Simulation summary

compound  space group  method  L* (CIELAB colour)  color coordinate a*  CIE b*  C*$_{ab}$
SiTe  P-3m1  r2SCAN+rVV10  81  -4  10  11
P$_{2}$Rh$_{7}$Y$_{3}$  Cmmm  DFT (r2SCAN)  81  0.00  3  3
Au$_{5}$Mg$_{2}$Pd  Pbam  DFT (r2SCAN)  81  7  5  8
BRh$_{4}$Si  C2/c  DFT (r2SCAN)  81  -1  9  9
La2Mg4NiIr  Amm2  DFT (r2SCAN)  80  -1  2  2
TbPt2Sn  P63/mmc  DFT (r2SCAN)  71  8  9  12
BaZn2F7  Cmmm  DFT (r2SCAN)  20  13  2  14
Co$_{4}$FeIr  P4/mmm  DFT (r2SCAN)  77  6  -2  6